Q: What does r2SCAN meta-GGA give for PdSe in R3m?
A: The elastic constant (C11) is 154 GPa, the elastic constant (C12) is 69.0 GPa, the elastic constant (C13) is 79.0 GPa, the elastic constant (C33) is 153 GPa, the elastic constant (C44) is 25.2 GPa and the elastic constant (C14) is -2.8 GPa.

Task: estimate the r2SCAN meta-GGA result for Ir2Rh4Ni3 in C2/m.
Answer: elastic constant (C44) 170 GPa, elastic constant (C55) 113 GPa, elastic constant (C66) 167 GPa, elastic constant (C15) 25.8 GPa, elastic constant (C25) 5.7 GPa and elastic constant (C35) -36.2 GPa

Task: estimate the r2SCAN meta-GGA result for Ag2Y5 in C2/c.
Answer: elastic constant (C11) 81.8 GPa, elastic constant (C12) 45.3 GPa, elastic constant (C13) 22.7 GPa, elastic constant (C22) 80.3 GPa, elastic constant (C23) 44.0 GPa and elastic constant (C33) 73.3 GPa

Task: estimate the r2SCAN meta-GGA result for Pd2Sr3Si4 in C2/m.
Answer: elastic constant (C11) 102 GPa, elastic constant (C12) 47.5 GPa, elastic constant (C13) 50.0 GPa, elastic constant (C22) 137 GPa, elastic constant (C23) 54.1 GPa and elastic constant (C33) 115 GPa

Task: estimate the r2SCAN meta-GGA result for CoCu2BaSe4 in Ama2.
Answer: elastic constant (C44) 14.8 GPa, elastic constant (C55) 11.4 GPa and elastic constant (C66) 14.5 GPa

Q: What does r2SCAN meta-GGA give for AgIn2SbO6 in R3?
A: The elastic constant (C11) is 250 GPa, the elastic constant (C12) is 142 GPa, the elastic constant (C13) is 92.9 GPa, the elastic constant (C33) is 179 GPa, the elastic constant (C44) is 35.9 GPa and the elastic constant (C14) is 3.0 GPa.

Task: estimate the r²SCAN+rVV10 result for Ca8As5S in I-4.
Answer: elastic constant (C11) 105 GPa, elastic constant (C12) 24.6 GPa, elastic constant (C13) 23.6 GPa, elastic constant (C33) 99.5 GPa, elastic constant (C44) 21.7 GPa and elastic constant (C66) 25.6 GPa

Q: What does r2SCAN meta-GGA give for Ga2Mg6Ba in P4/mmm?
A: The elastic constant (C11) is 84.2 GPa, the elastic constant (C12) is 7.7 GPa, the elastic constant (C13) is 32.6 GPa, the elastic constant (C33) is 45.4 GPa, the elastic constant (C44) is 40.4 GPa and the elastic constant (C66) is 27.4 GPa.

Task: estimate the r2SCAN meta-GGA result for BiAu4Pd4 in I4/mmm.
Answer: elastic constant (C11) 208 GPa, elastic constant (C12) 104 GPa, elastic constant (C13) 135 GPa, elastic constant (C33) 174 GPa, elastic constant (C44) 33.1 GPa and elastic constant (C66) 14.5 GPa

Task: estimate the r²SCAN+U result for BaNi3P4O14 in P21/c.
Answer: elastic constant (C44) 51.9 GPa, elastic constant (C55) 59.8 GPa, elastic constant (C66) 56.8 GPa, elastic constant (C15) -5.0 GPa, elastic constant (C25) 11.7 GPa and elastic constant (C35) 4.0 GPa

Task: estimate the r2SCAN meta-GGA result for CoUB4 in Pbam.
Answer: elastic constant (C44) 164 GPa, elastic constant (C55) 164 GPa and elastic constant (C66) 236 GPa

Q: What does r2SCAN meta-GGA give for TiNb4Ge3 in I4/mcm?
A: The elastic constant (C11) is 339 GPa, the elastic constant (C12) is 128 GPa, the elastic constant (C13) is 103 GPa, the elastic constant (C33) is 303 GPa, the elastic constant (C44) is 70.7 GPa and the elastic constant (C66) is 121 GPa.

Task: estimate the r2SCAN meta-GGA result for Sc5Se7 in C2/m.
Answer: elastic constant (C11) 127 GPa, elastic constant (C12) 47.1 GPa, elastic constant (C13) 48.0 GPa, elastic constant (C22) 145 GPa, elastic constant (C23) 37.5 GPa and elastic constant (C33) 134 GPa

Q: What does r2SCAN meta-GGA give for Pt4PdW in Pmmm?
A: The elastic constant (C44) is 127 GPa, the elastic constant (C55) is 61.0 GPa and the elastic constant (C66) is 129 GPa.

Q: What does r2SCAN meta-GGA give for clinoenstatite (MgSiO3) in P21/c?
A: The elastic constant (C44) is 79.4 GPa, the elastic constant (C55) is 89.1 GPa, the elastic constant (C66) is 89.3 GPa, the elastic constant (C15) is -12.5 GPa, the elastic constant (C25) is -7.8 GPa and the elastic constant (C35) is -30.9 GPa.

Q: What does r2SCAN meta-GGA give for AlCo2Nb2Sb in I-42d?
A: The elastic constant (C11) is 325 GPa, the elastic constant (C12) is 98.8 GPa, the elastic constant (C13) is 97.1 GPa, the elastic constant (C33) is 318 GPa, the elastic constant (C44) is 84.9 GPa and the elastic constant (C66) is 86.2 GPa.

Task: estimate the r2SCAN meta-GGA result for ZnCu2Sr in R-3m.
Answer: elastic constant (C11) 126 GPa, elastic constant (C12) 56.5 GPa, elastic constant (C13) 20.7 GPa, elastic constant (C33) 85.4 GPa, elastic constant (C44) 12.2 GPa and elastic constant (C14) 2.1 GPa

Q: What does r²SCAN+U give for Co3BaO6 in C2/m?
A: The elastic constant (C46) is 13.9 GPa.

Q: What does r²SCAN+rVV10 give for Ga2BaSiSe6 in P1?
A: The elastic constant (C45) is 3.5 GPa, the elastic constant (C46) is 1.0 GPa and the elastic constant (C56) is 3.8 GPa.

Q: What does r²SCAN+U give for Fe2BiBa3O9 in P-3m1?
A: The elastic constant (C11) is 266 GPa, the elastic constant (C12) is 88.4 GPa, the elastic constant (C13) is 76.9 GPa, the elastic constant (C33) is 274 GPa, the elastic constant (C44) is 76.8 GPa and the elastic constant (C14) is 16.4 GPa.

Q: What does r2SCAN meta-GGA give for Co2ThAs2 in P4/nmm?
A: The elastic constant (C11) is 254 GPa, the elastic constant (C12) is 93.4 GPa, the elastic constant (C13) is 116 GPa, the elastic constant (C33) is 267 GPa, the elastic constant (C44) is 93.9 GPa and the elastic constant (C66) is 69.5 GPa.

Task: estimate the r²SCAN+rVV10 result for BiCa2Sb2 in Immm.
Answer: elastic constant (C11) 78.4 GPa, elastic constant (C12) 45.6 GPa, elastic constant (C13) 25.8 GPa, elastic constant (C22) 101 GPa, elastic constant (C23) 9.0 GPa and elastic constant (C33) 85.4 GPa

Task: estimate the r2SCAN meta-GGA result for IrMn5V6 in Immm.
Answer: elastic constant (C11) 234 GPa, elastic constant (C12) 63.4 GPa, elastic constant (C13) 43.4 GPa, elastic constant (C22) 216 GPa, elastic constant (C23) 63.3 GPa and elastic constant (C33) 228 GPa

Task: estimate the r²SCAN+rVV10 result for Ca3Sb2 in Pnma.
Answer: elastic constant (C11) 63.0 GPa, elastic constant (C12) 30.5 GPa, elastic constant (C13) 19.7 GPa, elastic constant (C22) 78.1 GPa, elastic constant (C23) 25.0 GPa and elastic constant (C33) 66.3 GPa

Task: estimate the r²SCAN+U+rVV10 result for NiC4O4·4H2O in C2/c.
Answer: elastic constant (C44) 2.2 GPa, elastic constant (C55) 9.9 GPa, elastic constant (C66) 36.8 GPa, elastic constant (C15) 6.9 GPa, elastic constant (C25) 3.8 GPa and elastic constant (C35) 0.5 GPa

Task: estimate the r²SCAN+U result for TiFe3O6 in P1.
Answer: elastic constant (C44) 64.9 GPa, elastic constant (C55) 78.4 GPa, elastic constant (C66) 87.5 GPa, elastic constant (C14) 12.0 GPa, elastic constant (C15) 7.9 GPa and elastic constant (C16) 0.1 GPa

Q: What does r²SCAN+rVV10 give for C7H8CuIN2O in P-1?
A: The elastic constant (C11) is 18.4 GPa, the elastic constant (C12) is 11.6 GPa, the elastic constant (C13) is 6.1 GPa, the elastic constant (C22) is 27.2 GPa, the elastic constant (C23) is 9.2 GPa and the elastic constant (C33) is 21.6 GPa.

Task: estimate the r2SCAN meta-GGA result for AgNi2Y2 in Cmmm.
Answer: elastic constant (C44) 21.1 GPa, elastic constant (C55) 41.4 GPa and elastic constant (C66) 18.1 GPa

Task: estimate the r2SCAN meta-GGA result for PtPdGe in P63mc.
Answer: elastic constant (C11) 264 GPa, elastic constant (C12) 162 GPa, elastic constant (C13) 137 GPa, elastic constant (C33) 166 GPa and elastic constant (C44) 70.3 GPa

Q: What does r2SCAN meta-GGA give for YSc3Pt4 in P4/mmm?
A: The elastic constant (C11) is 199 GPa, the elastic constant (C12) is 110 GPa, the elastic constant (C13) is 116 GPa, the elastic constant (C33) is 198 GPa, the elastic constant (C44) is 33.1 GPa and the elastic constant (C66) is 37.5 GPa.

Q: What does r2SCAN meta-GGA give for RhLa6Ge2S14 in P1?
A: The elastic constant (C11) is 92.5 GPa, the elastic constant (C12) is 44.6 GPa, the elastic constant (C13) is 44.9 GPa, the elastic constant (C22) is 104 GPa, the elastic constant (C23) is 41.4 GPa and the elastic constant (C33) is 107 GPa.

Q: What does r2SCAN meta-GGA give for BeGeAsP in Cc?
A: The elastic constant (C46) is -0.7 GPa.